First-principles data

Q: What does HSE06 give for KRbS4Sb2 (C2)?
A: The average volume per atom is 32.3 Å3/atom.

Task: estimate the PBEsol result for Mg$_3$Co$_2$Nb$_3$ (P$\bar{6}$2m).
Answer: lowest Γ-point phonon frequency excluding acoustic modes (imaginary reported as negative) 92.41 cm⁻¹

Q: What does r2SCAN+rVV10 with HSE06 band edges give for Vac$_{Se}$ in HgAg$_2$SiTe$_3$Se (Cm) (under the most favorable growth conditions for the defect) (remark: further charges may be stable)?
A: The formation energy at the VBM for charge state 0 is 0.82 eV.

Q: What does r²SCAN give for La2Ga2Al5 (P4/mmm)?
A: The bulk modulus is 72 GPa.

Q: What does r²SCAN give for Zn$_5$AuPt$_2$ (I4/mmm)?
A: The DOS(E$_F$) (with SOC) is 0.30 per eV per atom.

Q: What does r2SCAN+rVV10 give for Zr$_2$Ni(101) on a NiSb(10$\bar{1}$0) substrate?
A: The separation work is 3.07 J/m2, the minimum distance across the interface d$_{min}$ is 2.53 Å and the contact potential difference is -1.15 eV.

Q: What does HSE06 give for AgCaO$_2$ (C2/m)?
A: The average volume per atom is 13.6 Å3/atom.

Q: What does r²SCAN give for ScAgSrSe$_3$ (C2/m)?
A: The B/G ratio is 2.17, the longitudinal wave speed c$_L$ is 4.17 km s⁻¹, the S-wave velocity V$_S$ is 2.23 km s⁻¹, the mean sound velocity v$_m$ is 2.49 km s⁻¹, the characteristic Debye temperature Θ is 254 K and the κ$_L$,min is 0.57 W/mK.

Task: estimate the r²SCAN result for CrCaGe$_3$ (P6$_3$/mmc).
Answer: Fermi-level density of states 0.070 per eV per atom

Task: estimate the PBEsol+DMFT at 600 K, paramagnetic result for RuSrN (P4$_2$/mmc) (double counting: following, bands: pbesol, kelvin: 600).
Answer: DMFT spectral gap in the paramagnetic state 0.0 eV, mass enhancement m*/m from DFT+DMFT 1.33, electronic specific heat coefficient γ per formula unit from dynamical mean-field theory 5.6 mJ/(mol K²), largest long-lived local moment along one axis in paramagnetic DMFT 0.27 Bohr magnetons and maximum instantaneous local moment along a single axis (DMFT) 1.56 Bohr magnetons

Q: What does r²SCAN give for NaZn4As3 (R-3m)?
A: The V$_{zz}$(Na) is -0.183 ×10²¹ V/m², the η$_Q$(Na) is 0.00, the modulus of the sodium nuclear quadrupole coupling e²Qq/h is 0.460 MHz and the highest zero-field quadrupole resonance frequency of the Na nuclei is 0.230 MHz.

Q: What does r²SCAN give for AgSbO3 (C2/m) (at 300 K)?
A: The phonon thermal conductivity (κ$_{ph}$) is 2.7 W/mK, the isotopically pure lattice thermal conductivity is 2.7 W/mK, the lattice thermal conductivity including grain-boundary scattering (100 nm grains) is 2.1 W/mK, the lattice contribution to the thermal diffusivity is 1.2 mm²/s, the C$_V$ per unit volume is 2.27 MJ/(m³ K) and the specific-heat-weighted anharmonic phonon linewidth in percent of frequency is 3.0.